First-principles data

- orthorhombic Cs2AgTaS4 (space group Fddd), T/K = 300: r2SCAN+rVV10 median free path (heat carriers) 4.9 nm, median speed (heat carriers) 1.3 km/s, median lifetime (heat carriers) 4.4 ps
- NaNd(SO4)2 (space group P-1), at 300 K: DFT-r2SCAN median free path (heat carriers) 13 nm, median speed (heat carriers) 2.6 km/s, median lifetime (heat carriers) 4.2 ps
- orthorhombic Cu3AsSe2S2 (space group Fmm2), T/K = 300: DFT-r2SCAN median free path (heat carriers) 89 nm, median speed (heat carriers) 2.2 km/s, median lifetime (heat carriers) 34 ps
- rhombohedral Ga4AlSb5 (space group R3m), T/K = 600: r2SCAN+rVV10 median free path (heat carriers) 270 nm, median speed (heat carriers) 2.2 km/s, median lifetime (heat carriers) 130 ps